Simulation summary

crystal	symmetry	functional	remark	magnetic moment [μB per formula unit]
Li2SnF6	P-31m	r2SCAN+rVV10	-	0.00
ScMgN	No. 156	r2SCAN meta-GGA	-	0.11
Ti₃CO₂	No. 70	r2SCAN meta-GGA	-	0.00
PaCsTe₃	No. 140	r2SCAN+rVV10	-	0.00
Fe₄ZrHf₂Si₄	No. 71	r2SCAN meta-GGA	-	0.00
BaNdCuO₅B	No. 100	r2SCAN meta-GGA	4f moments left out	0.00
VAg₅S₄Cl₂	No. 38	r2SCAN+rVV10	-	0.00
Al₃IrMo	No. 225	r2SCAN meta-GGA	the magnetic order is undecided	1.13
thallium(I) molybdate (Tl₂MoO₄)	No. 5	DFT (PBE)	-	0.00
Zr3TiPb2N2	P3m1	r2SCAN meta-GGA	-	0.00
Sn₇PdSr₁₆O₃₂	No. 2	r2SCANh	-	0.00
Ca2AuSb	I41/amd	r2SCAN+rVV10	-	0.00
calcium antimonide (Ca₃Sb₂)	No. 164	r2SCAN meta-GGA	-	0.00
MnFe₂Ge	No. 63	r2SCAN meta-GGA	-	8.3
MnGeO3	Pbca	PBE+D3	D3 may have made this false; in its own antiferromagnetic order	0.00
Nb₃Ra₂CsO₁₀	No. 123	r2SCAN meta-GGA	-	0.00
strontium scandate (SrSc₂O₄)	No. 227	r2SCAN meta-GGA	-	0.00
manganic phosphate (MnPO₄)	No. 15	r2SCAN+U	-	4.00
fct PtCo	-	r2SCAN meta-GGA	-	2.45
YCu3O6	P63mc	r2SCAN meta-GGA	-	0.00
GaNiRhMn	No. 47	MS-B86bl	another spin order may be lower	4.61
Ba(O2)2	Immm	r2SCAN+rVV10	-	2.0
cerium tetraboride (CeB₄)	No. 127	r2SCAN+D3	-	0.14
Y₃C₂	No. 12	r2SCAN meta-GGA	-	0.99
barium zinc tungstate (Ba₂ZnWO₆)	No. 225	r2SCAN+rVV10	-	0.00
ThMg2Si2	P4/mmm	r2SCAN meta-GGA	-	0.00
AuLa	No. 63	DFT (PBEsol)	-	0.00
FeKP	No. 194	r2SCAN meta-GGA	-	0.00
Cu₃Co₂	No. 166	DFT (PBEsol)	other calculations of this phase find no net moment	3.1
PtVSe₂Te₂	No. 10	HSEsol	another spin order may be lower	1.93
Mo2O5	C2/c	r2SCAN meta-GGA	-	0.00
Bi₄CoLa₂	No. 115	r2SCAN meta-GGA	-	0.00